DFT results

CrSeI (space group Cmcm) / r²SCAN+rVV10 / minimum interatomic separation between neighbouring layers 4.18 Å
LiC5H3O4N2·H2O (space group P1) / r²SCAN+rVV10 / minimum interatomic separation between neighbouring layers 1.70 Å